DFT-r2SCAN run on Sc4MgGa3 (space group R-3m, #166) finished: shear modulus = 41.2 GPa, Young's modulus = 105 GPa, Poisson ratio = 0.27, density = 4.41 g/cm³, hydrostatic bulk modulus = 75.5 GPa, universal anisotropy index = 2.5
DFT-r2SCAN run on Sc2IrAl3 (space group P6_3/mmc, #194) finished: field gradient Vzz (Sc) = 0.84 ×10²¹ V/m², field gradient's asymmetry (Sc) = 0.00, quadrupole coupling size (Sc) = 4.49 MHz, highest NQR line (Sc) = 0.961 MHz, field gradient Vzz (Al) = -1.61 ×10²¹ V/m², field gradient's asymmetry (Al) = 0.35
DFT-r2SCAN run on Cu6AuSi2 (space group C2/m, #12) finished: resistivity times mean free path along worst axis = 15.2 ×10⁻¹⁶ Ω m²
DFT-PBEsol run on MnMo2Al3 (space group Cmmm) (remark: not the ground state) finished: longitudinal speed of sound in a polycrystal = 6.397 km/s, transverse speed of sound in a polycrystal = 3.348 km/s, elastic Debye temperature = 460.3 K
DFT-HSE06 run on GdAu2(SO4)4 (space group C2/m, #12) finished: calculated band gap = 2.0 eV
r2SCAN-L run on SrScAg2Ga2 (space group P-3m1, #164), +2.25% axial strain along [0001] at fixed cross-section finished: calculated band gap = 0.0 eV
DFT-HSE06 run on AgCu2AsSe4 (space group I-42m) (remark: doubtful) finished: calculated band gap = 0.6 eV
r2SCAN shifted to the HSE06 gap run on Rb3Cu5O4 (space group P2_1/c, #14) finished: onset of direct absorption at 1 per μm = 3.21 eV, calculated onset above band gap = 0.21 eV, onset of direct absorption at 10 per μm = 3.65 eV, direct absorption at 589 nm = 0.00 per μm, efficiency of an ideal solar cell 0.5 μm thick by direct absorption = 2.6 %
DFT-r2SCAN run on TlSc3(BO3)4 (space group R32, #155), temperature: 300 K finished: frequency below which heat is carried (50%) = 91 cm-1, frequency below which heat is carried (90%) = 285 cm-1
DFT-r2SCAN run on alpha-ZrW2O8 finished: formation energy = -2.7 eV/atom
DFT-r2SCAN run on HfNiAuAl (space group P-3m1, #164) finished: volume = 16 Å³/atom
r2SCAN+rVV10 run on AgBSe2 (space group C2/m, #12) finished: energy above hull = 124 meV/atom, cohesive energy = 3.77 eV/atom, density = 4.77 g/cm³
DFT-r2SCAN run on RbH2PO2 (space group Pnma, #62) finished: energy above hull = 37 meV/atom, cohesive energy = 3.85 eV/atom, density = 2.61 g/cm³
DFT-HSE06 run on Rb3TlNp3S8 (space group R-3m) finished: calculated band gap = 0.8 eV
DFT-r2SCAN run on Ga4N3As (space group P3m1, #156), (10-10) in-plane biaxial strain of -1.5% finished: phonon-limited resistivity at 300 K = 31 μΩ cm
r2SCAN+rVV10 run on antiperovskite Ca3SnO (space group Pm-3m, #221), partner: Al(111) finished: work of adhesion to Al(111) by r2SCAN+rVV10 = 1.02 J/m²
DFT-r2SCAN run on SnGe4O9 (space group C2, #5) finished: highest polar longitudinal frequency = 988 cm-1
DFT-r2SCAN run on Th5BS4 (space group I4/m, #87) finished: states at Fermi level with spin-orbit coupling = 0.50 per eV per atom
r2SCAN+rVV10 run on SiP (space group R-3m, #166) finished: bulk over shear modulus = 1.30, longitudinal sound speed = 6.03 km/s, transverse sound speed = 3.71 km/s, mean sound speed = 4.09 km/s, Debye temperature = 445 K, minimum lattice thermal conductivity = 1.0 W/(m K)
r2SCAN+rVV10 run on Bi2Se3 (space group P2_1/m, #11) finished: rms displacement along one axis at 0 K (Bi) = 0.039 Å, rms displacement along one axis at 0 K (Se) = 0.047 Å
DFT-HSE06 run on Rb2Mg2InCl7 (space group I4/mmm) finished: calculated least direct gap = 5.13 eV, calculated band gap with spin-orbit coupling = 4.98 eV
DFT-HSE06 run on Tl2MnGeCl6 (space group R-3, #148) finished: sizes of the largest moments within atomic spheres (Mn) = 4.46 μB
r2SCAN + spin-orbit coupling run on AgSbS (space group Pnma, #62) (remark: The undoped crystal's own electrons and holes change the coefficient by 10 μV/K or more up to 10¹⁸ per cm³ at 300 K, up to 10¹⁹ at 600 K and up to 10²⁰ at 900 K, and the second set's often at heavier doping and lower temperature too. Those values, of which some even have their sign reversed, hang on the gap, and on giving electrons and holes the same relaxation time. r2SCAN usually makes a gap too narrow) finished: undoped Seebeck coefficient (c, 300 K) = -80 μV/K, undoped Seebeck coefficient (c, 600 K) = -46 μV/K
DFT-r2SCAN run on CaAuAl (space group P2_1/m, #11) finished: formation energy = -0.7 eV/atom